DFT results

With r2SCAN+rVV10, we obtain for Tl4TeIF (space group P2_1/m, No. 11) a nearest neighbours (Tl–F) of 2.46 Å, a nearest neighbours (Tl–Te) of 3.18 Å and a nearest neighbours (Tl–I) of 3.50 Å.
With r2SCAN, we obtain for YNbN2 (space group Pnma, No. 62) a nearest neighbours (Nb–N) of 2.05 Å and a nearest neighbours (Y–N) of 2.43 Å.
Calculations on CuTeBr (space group P2_1/c, No. 14) with r2SCAN+rVV10 yield a nearest neighbours (Cu–Br) of 2.36 Å and a nearest neighbours (Cu–Te) of 2.55 Å.
Calculations on Mg14MnAl (space group Amm2) with r2SCAN yield a nearest neighbours (Mg–Al) of 3.02 Å, a nearest neighbours (Mg–Mn) of 3.02 Å and a nearest neighbours (Mg–Mg) of 3.05 Å.
Calculations on PrOs4As12 (space group Im-3) with r2SCAN yield a nearest neighbours (Os–As) of 2.46 Å and a nearest neighbours (Pr–As) of 3.25 Å.
Calculations on CeMg2Ag4 (space group I4/mmm, No. 139) with r2SCAN yield a nearest neighbours (Ag–Ag) of 2.78 Å, a nearest neighbours (Mg–Mg) of 2.82 Å and a nearest neighbours (Ce–Ag) of 3.08 Å.
With r2SCAN, we obtain for La2Ag3Al4Sn (space group P-4m2, No. 115) a nearest neighbours (Ag–Al) of 2.51 Å, a nearest neighbours (Al–Sn) of 2.76 Å and a nearest neighbours (La–Al) of 3.38 Å.
With r2SCAN, we obtain for FeRuSb4 (space group P2/m, No. 10) a nearest neighbours (Fe–Sb) of 2.58 Å and a nearest neighbours (Ru–Sb) of 2.65 Å.
Calculations on Ta2CSe2 (space group R-3m, No. 166) with r2SCAN+rVV10 yield a nearest neighbours (Ta–C) of 2.24 Å and a nearest neighbours (Ta–Se) of 2.61 Å.
With r2SCAN, we obtain for Cs2BO2(OH) (space group Pnma) a nearest neighbours (H–O) of 0.99 Å, a nearest neighbours (B–O) of 1.35 Å and a nearest neighbours (Cs–O) of 2.89 Å.
With r2SCAN+rVV10, we obtain for BiHgN (space group C2/m) a nearest neighbours (N–N) of 1.10 Å and a nearest neighbours (Bi–Hg) of 2.90 Å.
Calculations on Y3AgGeS7 (space group P6_3, No. 173) with r2SCAN yield a nearest neighbours (Ge–S) of 2.19 Å, a nearest neighbours (Ag–S) of 2.43 Å and a nearest neighbours (Y–S) of 2.77 Å.
With r2SCAN+U, we obtain for Sr3Fe2O8 (space group R-3m) a nearest neighbours (Fe–O) of 1.70 Å and a nearest neighbours (Sr–O) of 2.41 Å.
With r2SCAN, we obtain for Na3Cu2IrO6 (space group C2/m, No. 12) a nearest neighbours (Ir–O) of 2.02 Å, a nearest neighbours (Cu–O) of 2.06 Å and a nearest neighbours (Na–O) of 2.34 Å.
With r2SCAN, we obtain for TlBe2F5 (space group C2/c, No. 15) a nearest neighbours (Be–F) of 1.50 Å and a nearest neighbours (Tl–F) of 2.84 Å.
With r2SCAN+rVV10, we obtain for NaBeScTe3 (space group Cmcm) a nearest neighbours (Be–Te) of 2.46 Å, a nearest neighbours (Sc–Te) of 2.90 Å and a nearest neighbours (Na–Te) of 3.25 Å.